* La₅NaS₈ (I4̄, #82): DFT-r2SCAN minimum lanthanum–sulfur bond distance d_min 2.89 Å, minimum sodium–sulfur bond distance d_min 2.95 Å
* V₂ZnBa₂O₈ (P2₁/c, #14): DFT-r2SCAN ε(0) 10.9
* Pt₈MgSr₃ (R3m, #160): DFT-r2SCAN E_form -0.86 eV/atom
* Hf₁₀Si₇ (P3̄1m, #162): DFT-r2SCAN color coordinate L* 74, redness (a*) 2, CIELAB b* 1, C* 2
* Fe₂Bi₅O₁₂ (C2/m, #12): r2SCAN+U (remark: with spin-orbit coupling) ΔE vs. competing phases 63 meV per atom
* chalcopyrite Ga₀.₅Al₀.₅N: DFT-r2SCAN average Ga vibrational frequency ωav 242 cm-1, average Al vibrational frequency ωav 440 cm-1, average N vibrational frequency ωav 613 cm-1
* Sc₃Ge₇ (Cmmm, #65): DFT-r2SCAN real relative permittivity (n² − k²) at 633 nm -11, imaginary permittivity ε″ at 633 nm 32
* PaRb₂I₅F (I4mm, #107): DFT-HSE06 largest magnitude of the magnetisation integrated over one Pa-centred atomic sphere 0.75 μ_B
* β-Al1.25Ga0.75O3/β-Al1.5Ga0.5O3 on β-Al1.25Ga0.75O3(010): a dielectric-dependent hybrid + spin-orbit coupling (remark: this method failed a lab check: barrier for holes) VBO (β-Al₁.₂₅Ga₀.₇₅O₃ − β-Al₁.₅Ga₀.₅O₃) 0.0778 eV
* Hf3NbB4 (Amm2): DFT-r2SCAN elastic shear modulus 183 GPa, Young's modulus (Y) 428 GPa
* KHS2O7 (P21/c): DFT-r2SCAN incompressibility 17 GPa
* Ga₄CuCa (Cmcm, #63): DFT-r2SCAN unscreened Drude plasma energy 5.53 eV, smallest principal value of unscreened ħω_p 5.17 eV, lowest-energy plasmon 13.62 eV, plasmonic figure of merit −ε′/ε″ at 633 nm 0.67, αs (opaque sample) 27 %, daylight transmission at 10 nm thickness 15 %
* LuSF (R3̄m, #166), shear strain of +1.12% between the [0001] and [112̄0] directions: DFT-PBEsol (remark: without LO-TO splitting) highest optical phonon frequency at Γ 461 cm-1
* NbCoLaBaO₆ (P1, #1): r2SCAN+U elastic constant C45 -0.8 GPa, elastic constant C46 2.6 GPa, elastic constant C56 -0.4 GPa
* PaCsTe₂ (R3̄m, #166): r2SCAN+rVV10 bandgap calculated with spin–orbit coupling (SOC) 0.00 eV
* UCe₂Tl₃Se₆ (C2/m, #12): r2SCAN+rVV10 shifted to the HSE06 gap RI (long-wavelength limit) 2.77, high-frequency relative permittivity 7.65, n(589 nm) 2.72, optical anisotropy Δn in the long-wavelength limit 0.167, birefringence at 589 nm 0.373, photon energy hν at the 1 per micron onset of direct absorption 1.54 eV
* La2AuAl (P21/m): DFT-r2SCAN color coordinate L* 81, redness (a*) -3, CIELAB b* 8, C* 8
* CdCs₆S₄ (P6₃mc, #186): r2SCAN+rVV10 in-plane (ab) hole effective mass 4.0 m0, hole eff. mass (c direction) 3.5 m0
* SnAl₄Ru₅ (P4/mmm, #123), 99Ru Mössbauer spectrum: DFT-r2SCAN average isomer shift relative to Ru metal -0.47 mm/s
* GaRh₄La₂P₃ (P4̄m2, #115): DFT-r2SCAN magnitude of the Ga quadrupole coupling constant 26.9 MHz, max. NQR freq. (Ga) 13.5 MHz
* BiSbO3 (Pnnm): r2SCAN+rVV10 (remark: without LO-TO splitting) highest optical phonon frequency at Γ 825 cm-1
* AuRhHf₂ (C2/m, #12): DFT-r2SCAN real relative permittivity (n² − k²) at 633 nm -3.5, imaginary permittivity ε″ at 633 nm 18
* α-Ge₃N₄ (101̄0) on a tetragonal copper indium diselenide (110) substrate: r2SCAN+rVV10 with HSE06 band edges VBO (Ge₃N₄ − CuInSe₂) -0.644 eV, CBO (Ge₃N₄ − CuInSe₂) 2.44 eV
* BiLaOSeS (P4/nmm, #129): HSE06 with spin-orbit coupling offset of the lowest direct bandgap above the fundamental bandgap (HSE06 hybrid functional with spin–orbit interaction) 0.00 eV, HSE06 band gap reduction due to spin-orbit coupling 0.46 eV